Calculated properties

According to Boltzmann transport with scattering in proportion to the density of states (r2SCAN's bands fitted to HSE06's, with spin-orbit coupling), As₂Te₃ (arsenic telluride) (P2₁/c, no. 14) (temperature: 300, bands: hse06, doping: 19) has a Seebeck coefficient α at 300 K for 10¹⁹ cm⁻³ electron doping with relaxation time τ ∝ 1/DOS of -298 μV K⁻¹ and a thermoelectric power for 10¹⁹ holes/cm³ at 300 K in the DOS scattering model of 292 μV K⁻¹.